Simulation summary

With rev-vdW-DF2, we obtain for ZrSi2C2Sn in P3m1 a volume of the unit cell (Z = 1) of 90.79 Å³ and a volume per atom of 15.13 Å³.